DFT results

Au₃Tl₂Sb₂ (No. 10) by r2SCAN meta-GGA → conventional cell volume (7 atoms) 195.0 Å³, volume per atom 27.85 Å³
BeZn₆Te₇ (No. 146) by r2SCAN-L → conventional cell volume (hexagonal axes, 42 atoms) 1167 Å³